First-principles data

CrFe3P4 (Pm) by r2SCAN -> logarithmic volume derivative of the magnetic moment 2.87, bulk modulus 157 GPa
InMoO4 (Cmmm) by r2SCAN -> G 87 GPa, E 229 GPa
FeSi-type OsSi (P213) by PBE -> unit-cell edge length a 4.789 Å; vs observed: a = 4.729 Å (cubic FeSi type, 300 K)
Rb2Pa2NpSe6 (C2/m) by r2SCAN+rVV10 shifted to the HSE06 gap -> computed absorption threshold measured from the band-gap energy 0.05 eV, direct absorption onset at α = 10 μm⁻¹ 0.64 eV, direct absorption coefficient at 589 nm 9.8 per μm, ideal solar cell efficiency for a 0.5 μm thick absorber with direct absorption only 6.2 %
Nb4Co5NiAl2 (Amm2) by optB88-vdW -> average DOS within approximately ±0.4 eV of the Fermi level 1.254 states/eV per atom
ordered Ge0.5Si2.5C (Amm2), at 3 GPa by HSE06 -> frequency of the lowest Γ-point optical mode (negative values denote imaginary frequencies) 81.85 cm-1
La2Cd3Sn3 (Pmmm) by r2SCAN -> mean Bader basin volume V_Bader of La 23.4 Å^3, mean Bader basin volume V_Bader of Cd 25.1 Å^3, mean Bader basin volume V_Bader of Sn 30.5 Å^3
Au3InO6 (R-3m), temperature: 900, bands: hse06, carriers: electrons, doping: 19 by perturbation theory (r2SCAN) -> high-frequency dielectric constant used as input to AMSET 5.3